Calculated properties

At the DFT (r2SCAN) level, monoclinic Br4 I2 Rb2 Se1 [C2/m] shows a cell volume per atom of 36.7 Å³ per atom.

According to DFT (r2SCAN), orthorhombic Ge3 In8 Sr3 [Immm] has an interband contribution to ε_2 at 3 eV of 13 and an interband contribution to ε_2 at 5 eV of 3.8.

According to DFT (r2SCAN), Zr3CuC [Cmcm] has a bulk modulus K of 138 GPa.

At the r2SCAN+rVV10 with HSE06 band edges level, P4/mmm K2PdCl4(111) on P3121 Se(10-10) shows an E_v(K2PdCl4) - E_v(Se) of -1.70 eV and an E_c(K2PdCl4) - E_c(Se) of -0.22 eV.